1. CdMnGa4S8 (space group P-4): r2SCAN shifted to the HSE06 gap static index of refraction (electronic only) 2.28, high-frequency relative permittivity 5.22, refractive index at a wavelength of 589 nm 2.38, optical anisotropy Δn in the long-wavelength limit 0.016, birefringence at 589 nm 0.017, Abbe number Vd 18